Computed values

Crystal  Symmetry  Case  Theory  Result  measured
Bi<sub>3</sub>SbTe<sub>6</sub>  Cm, monoclinic  free-standing 2D crystal, 2-layer  PBE+D3(BJ)  cleavage energy 0.48 J m-2  -
BaZn<sub>2</sub>P<sub>2</sub>  P-3m1, trigonal  -  r2SCAN  total magnetic moment per atom 0.00 μ_B/atom  -
CuAu-ordered Ga<sub>2</sub>PAs  -  -3% biaxial strain parallel to (001)  HSE06  theoretical energy gap 1.55 eV  unstrained GaP0.5As0.5 (alloy, F-43m): band gap = 2.05 eV
Ag<sub>2</sub>SnMn<sub>3</sub>O<sub>8</sub>  Cmc2<sub>1</sub>, orthorhombic  -  PBE+U  highest spin magnetic moment among all atomic sites 3.980 μB  -